Compound, Symmetry, Functional, Remark, Result
In3Ni12Sb, P4/mmm, r2SCAN, -, conventional cell volume 201.8 Å³; number of atoms in the cell 16
Ag2BeBr4, I-42m, GFN1-xTB (tight binding), -, conventional cell volume 434.9 Å³; number of atoms in the cell 14; volume per atom 31.07 Å³
Ho4Ba3O9, R32, r2SCAN, -, "conventional cell volume (hexagonal axes, 48 atoms) 805.9 Å³"
AlCu11, P-62m, PBEsol, -, unit cell volume 138.4 Å³; number of atoms in the cell 12
Ba2MnS3, Pnma, HSE06, not the ground state, unit cell volume (24 atoms) 662.5 Å³; volume per atom 27.60 Å³
WAs2, C2/m, HSE06, -, unit cell volume 200.2 Å³; number of atoms in the cell 12
PbSnZn4Te8, Amm2, r2SCAN, -, cell volume V (28 atoms) 912.8 Å³; volume per atom 32.60 Å³
YNaO2, P63/mmc, MACE-MPA-0 (machine-learned potential), -, conventional cell volume (8 atoms) 116.7 Å³
Al3InAs4, Pm, PBE+D3(BJ), -, conventional cell volume 192.5 Å³; number of formula units Z 1
Ti2ZnN, P63/mmc, CHGNet 0.3.0 (machine-learned potential), -, volume of the conventional unit cell (8 atoms) 105.6 Å³
TiVCN, I41md, r2SCAN, -, volume of the unit cell (Z = 4) 148.4 Å³; volume per atom 9.276 Å³
NbSbHTe, R3m, PBE, -, cell volume (hexagonal axes) 256.4 Å³; number of atoms in the cell 12